DFT results

TcSO6F (P21/c); r2SCAN+rVV10; hole density of states mass: 13 m_e; effective density of valence states at 300 K: 1.1e+21 per cm³; distance to the next valence band: 0.00 eV
tetragonal AcCuOTe (P4/nmm, tetragonal), (001) biaxial strain, ε = +1%; TM; volume: 21.1 Å³ per atom
rhombohedral Be3ZnS2Se2 (R3m, rhombohedral); DD-r2SCANH; computed smallest direct gap: 4.456 eV
orthorhombic Y2Pd3In5 (Cmc21, orthorhombic); DFT (r2SCAN); mean Bader basin volume (Y): 16.7 Å³; mean Bader basin volume (Pd): 23.4 Å³; mean Bader basin volume (In): 22.3 Å³
LuRh2(110) on top of RbLuO2(10-14); r2SCAN+rVV10; shortest distance across: 2.10 Å; interface dipole: 2.82 eV
monoclinic TiV3O8 (Cc, monoclinic); r2SCAN+U and HSE06; electronic permittivity: 5.33; ionic permittivity: 13.1; refractive index: 2.31; birefringence: 0.094; reflectance below the gap: 0.156; electronic polarisability: 19.6 Å³ per formula unit
orthorhombic BaCu3O4 (Cmmm, orthorhombic); N12; formation energy: -1.05 eV per atom
A15 Nb3Si (Pm-3n, cubic), [001] axis strained uniaxially by +0.8%; PBEsol+DMFT; largest lasting moment of a d shell in the paramagnet: 0.140 μB; largest instantaneous moment of a d shell: 1.728 μB; mass enhancement of the quasiparticles: 1.113
orthorhombic Mg3MoN4 (Pmn21, orthorhombic), C_N defect, at (0.23, 0.68, 0.6) on the 4b Wyckoff position; hybrid DFT (HSE06); transition level above valence band (+1/0): 0.94 eV; transition level below conduction band (+1/0): 3.31 eV; transition level above valence band (0/-1): 1.65 eV; transition level below conduction band (0/-1): 2.60 eV
cubic Ba2ZnRhO6 (Fm-3m, cubic); DFT (r2SCAN); mean phonon frequency (Ba): 109 cm-1; mean phonon frequency (Zn): 156 cm-1; mean phonon frequency (Rh): 262 cm-1; mean phonon frequency (O): 358 cm-1
amorphous Zr57Al27Y16 oxynitride with 10% N; r2SCAN+rVV10 (remark: a learned potential made the glass; this method failed its lab check; its conductivities tend to be low); Allen-Feldman thermal conductivity (600 K): 1.21 W/(m K)
triclinic NaPr(SeO4)2 (P-1, triclinic), Na_Pr defect; r2SCAN with HSE06 band edges (remark: further charges may be stable; 4f levels left out); transition level above valence band (-1/-2): 2.28 eV; transition level below conduction band (-1/-2): 3.50 eV
PbHgPaBr6 (P-31c); r2SCAN+rVV10; formation energy: -1.20 eV per atom
hexagonal TaCoNi4 (P6/mmm, hexagonal); DFT (r2SCAN); sizes of spin moments (with spin-orbit coupling, Ta): 0.16 μB; sizes of spin moments (with spin-orbit coupling, Co): 1.22 μB; net spin moment (with spin-orbit coupling): 1.27 μB per formula unit
orthorhombic YMnSb3 (Pbcm, orthorhombic); DFT (r2SCAN); nearest neighbours (Mn–Sb): 2.72 Å; nearest neighbours (Sb–Sb): 3.04 Å; nearest neighbours (Y–Sb): 3.22 Å
hexagonal Pr3TiSb5 (P63/mcm, hexagonal), (10-10) facet, Pr-terminated, with Sb beneath; r2SCAN+rVV10; outer atoms move out from slab middle (Pr): -0.30 Å
tetragonal EuRuRhGe2 (I-4m2, tetragonal); DFT (r2SCAN); interband ε2 (3 eV): 9.9; interband ε2 (5 eV): 7.2
Ca2SeF2 (I4/mmm); DFT (r2SCAN); volume: 17.5 Å³ per atom
rhombohedral Hf3WMo(PO4)6 (R3, rhombohedral); r2SCAN+U; bulk modulus: 114 GPa
monoclinic CsTl3Se2 (C2/m, monoclinic); r2SCAN+rVV10; hole mass (along b): 0.74 m_e; hole mass (at 15° from [101]): 0.86 m_e; hole mass (at 18° from [10−1]): 2.9 m_e
Ba2Sr4Ni2SO7 (P-1); hybrid DFT (HSE06); computed band gap: 3.32 eV
rhombohedral CsBrF2 (R-3m, rhombohedral); DFT (r2SCAN); electron mass (in the ab plane): 1.8 m_e; electron mass (along c): 1.0 m_e
monoclinic Mg2PdF8 (C2/m, monoclinic), calculated at 600 K; DFT (r2SCAN); lattice thermal conductivity (a): 2.6 W/(m K); lattice thermal conductivity (b): 3.5 W/(m K); lattice thermal conductivity (c): 2.9 W/(m K)
ScTaAg (P4/nmm); DFT (r2SCAN); interband ε2 (3 eV): 14; interband ε2 (5 eV): 8.8